Simulation summary

| formula | symmetry | functional | result |
|---|---|---|---|
| IrCu₃Zn₄ | #51 | r2SCAN meta-GGA | unscreened plasma energy of the conduction electrons 5.81 eV; minimum unscreened plasma energy over polarizations 4.67 eV; lowest-energy plasmon 13.50 eV; plasmonic figure of merit −ε′/ε″ at 633 nm 0.85; αs (opaque sample) 29 %; luminous transmittance of a 10 nm thick film 32 % |
| Pd₄Zn₂GaSn | #123 | r2SCAN meta-GGA | unscreened plasma energy of the conduction electrons 7.41 eV; minimum unscreened plasma energy over polarizations 7.33 eV; lowest-energy plasmon 12.84 eV; plasmonic figure of merit −ε′/ε″ at 633 nm 1.3; αs (opaque sample) 29 %; luminous transmittance of a 10 nm thick film 56 % |
| Pd2PtAgB | P4/mmm | r2SCAN meta-GGA | unscreened plasma energy of the conduction electrons 2.72 eV; minimum unscreened plasma energy over polarizations 2.37 eV; lowest-energy plasmon 13.66 eV; plasmonic figure of merit −ε′/ε″ at 633 nm 0.35; αs (opaque sample) 38 %; luminous transmittance of a 10 nm thick film 20 % |
| PdSeS | #156 | r2SCAN+rVV10 | unscreened plasma energy of the conduction electrons 3.61 eV; minimum unscreened plasma energy over polarizations 3.46 eV; plasmonic figure of merit −ε′/ε″ at 633 nm 0.13; αs (opaque sample) 36 %; luminous transmittance of a 10 nm thick film 15 % |
| Tb₂Ni₂In | #65 | r2SCAN meta-GGA | unscreened plasma energy of the conduction electrons 4.35 eV; minimum unscreened plasma energy over polarizations 2.75 eV; lowest-energy plasmon 12.58 eV; plasmonic figure of merit −ε′/ε″ at 633 nm 0.32; αs (opaque sample) 40 %; luminous transmittance of a 10 nm thick film 29 % |
| CaPdSb | #62 | r2SCAN meta-GGA | unscreened plasma energy of the conduction electrons 3.79 eV; minimum unscreened plasma energy over polarizations 3.05 eV; lowest-energy plasmon 12.99 eV; αs (opaque sample) 55 %; luminous transmittance of a 10 nm thick film 45 %; bandwidth of hyperbolic dispersion 0.00 eV |
| CaNi2SiP | I4mm | r2SCAN meta-GGA | unscreened plasma energy of the conduction electrons 4.46 eV; minimum unscreened plasma energy over polarizations 4.20 eV; lowest-energy plasmon 2.14 eV; transparency window width above the plasmon energy 0.00 eV; plasmonic figure of merit −ε′/ε″ at 633 nm 0.08; αs (opaque sample) 46 % |
| Ac₂AgOsO₈ | #2 | r2SCAN meta-GGA | unscreened plasma energy of the conduction electrons 2.00 eV; minimum unscreened plasma energy over polarizations 0.83 eV; lowest-energy plasmon 1.03 eV; onset of interband transitions 0.78 eV; transparency window width above the plasmon energy 0.00 eV; αs (opaque sample) 68 % |
| La₂CuZn₃Ge₄ | #115 | r2SCAN meta-GGA | unscreened plasma energy of the conduction electrons 4.75 eV; minimum unscreened plasma energy over polarizations 1.59 eV; lowest-energy plasmon 14.29 eV; plasmonic figure of merit −ε′/ε″ at 633 nm 0.04; αs (opaque sample) 40 %; luminous transmittance of a 10 nm thick film 19 % |
| Zr₅Zn₄In | #123 | r2SCAN meta-GGA | unscreened plasma energy of the conduction electrons 2.63 eV; minimum unscreened plasma energy over polarizations 1.48 eV; lowest-energy plasmon 14.90 eV; αs (opaque sample) 44 %; luminous transmittance of a 10 nm thick film 19 %; bandwidth of hyperbolic dispersion 0.00 eV |
| HfTa₂AlC₂ | #194 | r2SCAN meta-GGA | unscreened plasma energy of the conduction electrons 3.86 eV; minimum unscreened plasma energy over polarizations 2.32 eV; lowest-energy plasmon 21.91 eV; αs (opaque sample) 49 %; luminous transmittance of a 10 nm thick film 25 %; bandwidth of hyperbolic dispersion 0.02 eV |
| Ba₂Mg₁₂Ag₅ | #166 | r2SCAN meta-GGA | unscreened plasma energy of the conduction electrons 3.43 eV; minimum unscreened plasma energy over polarizations 3.11 eV; lowest-energy plasmon 8.92 eV; plasmonic figure of merit −ε′/ε″ at 633 nm 0.81; αs (opaque sample) 26 %; luminous transmittance of a 10 nm thick film 28 % |
| BiPtTe | P3m1 | r2SCAN+rVV10 | unscreened plasma energy of the conduction electrons 5.89 eV; minimum unscreened plasma energy over polarizations 4.69 eV; lowest-energy plasmon 17.79 eV; αs (opaque sample) 37 %; luminous transmittance of a 10 nm thick film 16 %; bandwidth of hyperbolic dispersion 0.00 eV |
| Ta₂IrS₆ | #12 | r2SCAN+rVV10 | unscreened plasma energy of the conduction electrons 2.29 eV; minimum unscreened plasma energy over polarizations 0.30 eV; lowest-energy plasmon 21.73 eV; onset of interband transitions 0.33 eV; αs (opaque sample) 67 %; luminous transmittance of a 10 nm thick film 55 % |
| Ca₃In₁₂Sn | #123 | r2SCAN meta-GGA | unscreened plasma energy of the conduction electrons 5.44 eV; minimum unscreened plasma energy over polarizations 4.28 eV; lowest-energy plasmon 11.49 eV; plasmonic figure of merit −ε′/ε″ at 633 nm 2.0; αs (opaque sample) 15 %; luminous transmittance of a 10 nm thick film 20 % |
| BaSr₂In₄ | #71 | r2SCAN meta-GGA | unscreened plasma energy of the conduction electrons 3.61 eV; minimum unscreened plasma energy over polarizations 1.77 eV; lowest-energy plasmon 10.25 eV; plasmonic figure of merit −ε′/ε″ at 633 nm 0.23; αs (opaque sample) 43 %; luminous transmittance of a 10 nm thick film 30 % |